Simulation summary

rhombohedral EuGeB2O6 (R-3)
functional: r²SCAN
field gradient Vzz (Eu): -14.3 ×10²¹ V/m²
field gradient's asymmetry (Eu): 0.00
quadrupole coupling size (Eu): 311 MHz
highest NQR line (Eu): 93.4 MHz
field gradient Vzz (Ge): 0.73 ×10²¹ V/m²
field gradient's asymmetry (Ge): 0.00

CaMnSiO4(OH) (P212121)
functional: r²SCAN+U
field gradient Vzz (Si): 2.52 ×10²¹ V/m²
field gradient's asymmetry (Si): 0.12

double perovskite SFMO (I4/m)
functional: r²SCAN+U
field gradient Vzz (Mo): 6.60 ×10²¹ V/m²
field gradient's asymmetry (Mo): 0.00
quadrupole coupling size (Mo): 3.51 MHz
highest NQR line (Mo): 1.05 MHz

orthorhombic MgSeO4 (magnesium selenate) (Cmcm)
functional: r²SCAN
field gradient Vzz (Mg): -1.44 ×10²¹ V/m²
field gradient's asymmetry (Mg): 0.28
quadrupole coupling size (Mg): 6.95 MHz
highest NQR line (Mg): 2.05 MHz
field gradient Vzz (Se): -1.98 ×10²¹ V/m²
field gradient's asymmetry (Se): 0.96

Pb3SbBr3 (P21/m)
functional: r²SCAN+rVV10
field gradient Vzz (Sb): -3.96 ×10²¹ V/m²
field gradient's asymmetry (Sb): 0.41
quadrupole coupling size (Sb): 51.9 MHz
highest NQR line (Sb): 15.1 MHz

tetragonal CuBa3 (P4/mmm)
functional: r²SCAN
field gradient Vzz (Cu): -0.03 ×10²¹ V/m²

YV2Ir2 (I4/mmm)
functional: r²SCAN
field gradient Vzz (Y): 2.64 ×10²¹ V/m²
field gradient's asymmetry (Y): 0.00
field gradient Vzz (V): 1.41 ×10²¹ V/m²
field gradient's asymmetry (V): 0.00
quadrupole coupling size (V): 1.78 MHz
highest NQR line (V): 0.381 MHz

tetragonal Pd2YbSiP (I4mm)
functional: r²SCAN
field gradient Vzz (Si): 0.48 ×10²¹ V/m²
field gradient's asymmetry (Si): 0.00
field gradient Vzz (P): 2.39 ×10²¹ V/m²
field gradient's asymmetry (P): 0.00

orthorhombic Mn2ScBC (Cmcm)
functional: r²SCAN
field gradient Vzz (C): -1.83 ×10²¹ V/m²
field gradient's asymmetry (C): 0.58

orthorhombic Ti2Sr3O6 (Immm)
functional: r²SCAN+U
field gradient Vzz (Ti): -3.76 ×10²¹ V/m²
field gradient's asymmetry (Ti): 0.77
quadrupole coupling size (Ti): 22.5 MHz
highest NQR line (Ti): 4.51 MHz

monoclinic PaRb2F7 (C2/c)
functional: r²SCAN
field gradient Vzz (Rb): -2.57 ×10²¹ V/m²
field gradient's asymmetry (Rb): 0.91
quadrupole coupling size (Rb): 8.31 MHz
highest NQR line (Rb): 4.69 MHz
field gradient Vzz (Pa): 48.5 ×10²¹ V/m²
field gradient's asymmetry (Pa): 0.39

orthorhombic Pt7Co2 (Fmmm)
functional: r²SCAN
field gradient Vzz (Co): -5.07 ×10²¹ V/m²
highest NQR line (Co): 11.0 MHz